Task: estimate the r²SCAN result for a self-localized electron in HfKS2F (P2_1/m, no. 11) (remark: no self-trapped carrier was found).
Answer: trapping energy E_trap 0.00 eV